Within PBEsol+DMFT, tetragonal Ni5SbTe2 (No. 139) is found to have a coefficient of the T-linear term in the electronic heat capacity of 15.520 mJ/(mol K²).
Within r2SCAN, tetragonal Al4Au4Ba (No. 87) is found to have an energy above the convex hull of 0.0 meV/atom, a cohesive energy of 3.98 eV per atom, a total DOS at the Fermi energy of 0.18 per eV per atom, a γ_bare of 3.78 mJ/(mol K²), a volumetric mass density of 9.03 g/cm3 and a formation energy per atom including spin-orbit coupling of -0.665 eV per atom.
melt-quenched amorphous Si0.77N0.23:H (26 at.% H, density 2.243 g/cm³) was studied in r²SCAN+rVV10 (remark: a learned potential made the glass), where its vibrational entropy at 300 K equals 1.66 k_B per atom and its zero point energy E_ZP equals 116 meV/atom.
Within r2SCAN, tetragonal AgMgY2 (No. 123) is found to have an energy above the convex hull of 14 meV/atom, a cohesive energy of 3.41 eV per atom, a total DOS at the Fermi energy of 0.91 per eV per atom, a γ_bare of 8.60 mJ/(mol K²) and a volumetric mass density of 5.02 g/cm3.
orthorhombic Sn3Ga3Sc2 (No. 47) was studied in r2SCAN, where its energy above the convex hull equals 109 meV/atom, its cohesive energy equals 3.63 eV per atom, its total DOS at the Fermi energy equals 0.42 per eV per atom, its γ_bare equals 8.00 mJ/(mol K²), its volumetric mass density equals 6.54 g/cm3 and its formation energy per atom including spin-orbit coupling equals -0.331 eV per atom.
Within r2SCAN, monoclinic Ga2La3Ge4 (No. 12) is found to have an energy above the convex hull of 31 meV/atom, a cohesive energy of 4.46 eV per atom, a total DOS at the Fermi energy of 0.38 per eV per atom, a γ_bare of 8.01 mJ/(mol K²) and a volumetric mass density of 6.55 g/cm3.
tetragonal Al2CoV (No. 123) was studied in r2SCAN, where its cohesive energy equals 4.54 eV per atom, its total DOS at the Fermi energy equals 0.39 per eV per atom, its γ_bare equals 3.64 mJ/(mol K²) and its volumetric mass density equals 5.35 g/cm3.
orthorhombic V2Ti3B6 (No. 65) was studied in r2SCAN, where its energy above the convex hull equals 11 meV/atom, its cohesive energy equals 6.46 eV per atom, its total DOS at the Fermi energy equals 0.40 per eV per atom, its γ_bare equals 10.3 mJ/(mol K²) and its volumetric mass density equals 4.98 g/cm3.